Calculated properties

compound  symmetry  method  result
ordered K0.5Li0.5FeCl4  C2/m  r2SCAN+U+rVV10  energy above hull 29 meV/atom; density 2.30 g/cm³
BaBiPuO6  P-31c  r2SCAN+U  energy above hull 116 meV/atom; density 6.98 g/cm³
Gd7Ti8O26  P1  r2SCAN+U  energy above hull 74 meV/atom; density 5.90 g/cm³
La5AlSi2O13  Pm  r2SCAN  energy above hull 5 meV/atom; cohesive energy 6.91 eV/atom; density 5.49 g/cm³
Li8N2Se  I41md  r2SCAN  energy above hull 0.0 meV/atom; cohesive energy 2.96 eV/atom; density 2.21 g/cm³
SrLaAuSe3  Cmcm  r2SCAN+rVV10  energy above hull 69 meV/atom; cohesive energy 4.76 eV/atom; density 6.82 g/cm³; formation energy with spin-orbit coupling -1.746 eV/atom
RbAgFeBr5  C2/c  r2SCAN+U+rVV10  energy above hull 39 meV/atom; density 4.11 g/cm³
Cs2Ca2P6O18·2H2O  P21/c  r2SCAN  energy above hull 19 meV/atom; cohesive energy 5.06 eV/atom; density 2.88 g/cm³